First-principles data

r²SCAN run on Ag1 I6 Sc1 Tl2 (Fm-3m, No. 225) finished: mass density = 5.53 g/cm3, signed distance to the hull of all other phases (positive above) = 91 meV/atom, E_coh per atom = 2.72 eV per atom